We ran DFT-PBEsol on PtAu in P-6m2 and found that its unit cell volume is 32.11 Å³, its number of atoms in the cell is 2 and its volume per atom is 16.06 Å³.
When Ba2HfMoO6 in No. 139 is calculated with r²SCAN+U, the volume of the conventional unit cell is 282.2 Å³, the number of formula units Z is 2 and the volume per atom is 14.11 Å³.
We ran DFT-PBE on MnFe3 in No. 123 and found that its cell volume V is 44.93 Å³ and its number of atoms in the cell is 4.
When Ag8In3Sn in No. 160 is calculated with HSEsol, the cell volume V (hexagonal axes, Z = 3) is 702.9 Å³.